We ran r2SCAN on intermetallic LiRu₄RhPd₂ (#164) and found that its cell volume (16 atoms) is 219.8 Å³.

We ran r2SCAN+rVV10 on RuCu (Pmma) and found that its cell volume (Z = 2) is 50.44 Å³ and its volume per atom is 12.61 Å³.

When Hf2ZnN (Cmcm) is calculated with r2SCAN, the cell volume (16 atoms) is 238.9 Å³.

When Rh₃P₃I₅Cl (#157) is calculated with rVV10, the cell volume is 308.2 Å³ and the number of atoms in the cell is 12.